PET-OMat, anharmonic (SCPH), on a structure that the potential relaxed and DFT didn't run on Na2BaAs2 [I4/mmm, tetragonal], temperature: 600 finished: static ω_min in the supercell (SCPH, ML potential, T = 600 K) = 26 cm⁻¹, static frequency of the softest cell-doubling mode at 600 K (SCPH, machine-learned potential) = 41 cm⁻¹, static frequency of the lowest Γ-point optical phonon at 600 K from SCPH with a machine-learned potential = 63 cm⁻¹, anharmonicity measure σ including zero-point motion at 600 K from SCPH with a machine-learned potential = 0.43, MLIP-based SCPH volume V at T = 600 K = 29.25 Å³ per atom, vibrational free energy at 600 K from SCPH with a machine-learned potential = -212.5 meV atom⁻¹